crystal  space group  case  theory  remark  result
GdNiZn  P-62m  gadolinium-155 Mössbauer spectra  DFT-r2SCAN  -  Gd isomer shift relative to the SmPd$_3$ source 0.18 mm/s
HfSi$_2$C$_3$  P3m1  -  optB88-vdW  doubtful  effective mass of electrons 0.68 m_e
Zr$_2$FeAu  P4/mmm  -  DFT-r2SCAN  metallic, and in good metals electrons carry most of the heat  K/G 4.79; longitudinal speed of sound 4.09 km s⁻¹; sound velocity v$_T$ (shear mode) 1.65 km s⁻¹; average acoustic velocity 1.87 km s⁻¹; characteristic Debye temperature Θ 211 K; minimum lattice thermal conductivity 0.59 W/m·K
Hf$_2$MnGa$_6$  C2/m  -  DFT-r2SCAN  -  absolute local spin moment on Mn including SOC 3.00 Bohr magnetons; total spin magnetization with SOC 3.00 μB per formula unit
YbIn$_2$O$_4$  C2/m  -  DFT-HSE06  4f levels left out  calculated minimum direct band gap 1.938 eV
Sr2PdGa2  C2/m  -  DFT-r2SCAN  -  single-crystal elastic constant C44 18.5 GPa; single-crystal elastic constant C55 23.5 GPa; single-crystal elastic constant C66 16.3 GPa; single-crystal elastic constant C15 0.6 GPa; single-crystal elastic constant C25 7.0 GPa; single-crystal elastic constant C35 -3.7 GPa
Ca$_3$ScAl$_8$  R3m  -  DFT-r2SCAN  -  DOS at E$_F$ 0.43 per eV per atom
MgNbRuIr  F-43m  -  DFT-r2SCAN  -  wavelength of the dip in reflectivity 540 nm; reflectivity at the bottom of the spectral dip 51 %